First-principles data

formula, symmetry, method, remark, result
Cl4 F2 K1 Re1, I4/mmm, SevenNet-0 (machine-learned potential), -, unit-cell volume (Z = 2) 559.3 Å³; volume per atom 34.96 Å³
CsCdSb, P63/mmc, r2SCAN+rVV10, -, cell volume (6 atoms) 238.1 Å³
ordered PbS₀.₄Se₀.₂Te₀.₄, I4mm, PET-MAD-S 1.6 (machine-learned potential), -, volume of the unit cell 625.4 Å³; number of atoms in the cell 20
Ba2 Mo1 O6 Tm1, I4/mmm, r2SCAN+U, -, cell volume V (20 atoms) 291.4 Å³
TaCo2Al5, P2/m, GGA-PBEsol, -, unit-cell volume (Z = 1) 111.6 Å³; volume per atom 13.95 Å³
Ge1 Sb2 Te4, R3̄m, PET-OMat-S (machine-learned potential), -, "cell volume V (hexagonal axes, Z = 3) 629.9 Å³; volume per atom 29.99 Å³"
F3 Rb1 Zn1, Pm3̄m, PET-OMat-S (machine-learned potential), -, cell volume (Z = 1) 73.54 Å³
Fe6 Ge1 Zn1, P4/mmm, HSE, doubtful: it relaxed to a cell whose proportions differ from the given one's by over 8%, conventional cell volume (Z = 1) 103.0 Å³
Ag1 Al8 Ti2, P4/mmm, r²SCAN, -, volume of the unit cell (11 atoms) 180.8 Å³
Cu8 Ni1 Pt3, P3̄m1, GGA-PBEsol, -, unit cell volume 148.3 Å³; number of formula units Z 1
Br5 Cl1 Rb2 Zr1, I4mm, PET-OMAD-S (machine-learned potential), -, unit cell volume (Z = 2) 586.5 Å³
SiF2O3S2, P3121, r2SCAN+D3(BJ), -, unit cell volume 361.9 Å³; number of atoms in the cell 24
O6 Sb1 Sr2 Zn1, Fm3̄m, r²SCAN, -, unit-cell volume (40 atoms) 508.0 Å³
In2 La1 Ni1 Ru1, P4/nmm, GGA-PBEsol, -, unit cell volume (Z = 2) 208.1 Å³; volume per atom 20.81 Å³
CHF₃, R3m, optB86b-vdW, -, unit-cell volume (hexagonal axes) 195.3 Å³; number of atoms in the cell 15
Mg1 O1, Fm3̄m, rSCAN, -, conventional cell volume 74.24 Å³; number of atoms in the cell 8; volume per atom 9.280 Å³
vacancy-ordered double perovskite Cs₂PtI₆, -, CHGNet 0.3.0 (machine-learned potential), -, unit cell volume 1615 Å³; number of atoms in the cell 36
Fe, Fm3̄m, GGA-PBE, doubtful, unit cell volume (4 atoms) 40.92 Å³
zinc-blende BeS, F4̄3m, vdW-DF3-opt2, -, conventional cell volume 114.2 Å³; number of atoms in the cell 8
Cu2 Ge3 La2, Cmcm, r²SCAN, -, unit cell volume (28 atoms) 573.2 Å³; volume per atom 20.47 Å³
Al4 As1 In2 N5, P3m1, r²SCAN, -, volume of the conventional unit cell 164.8 Å³; number of atoms in the cell 12
N3 Rb1, Immm, r2SCAN+rVV10, -, unit cell volume (8 atoms) 169.3 Å³; volume per atom 21.16 Å³
Co1 Ni1 O3, R3̄, r2SCAN+U+rVV10, -, "unit cell volume (hexagonal axes, 30 atoms) 263.7 Å³; volume per atom 8.790 Å³"
In4 N1 Sb3, P4̄3m, DFT-LDA, -, unit cell volume 227.0 Å³; number of atoms in the cell 8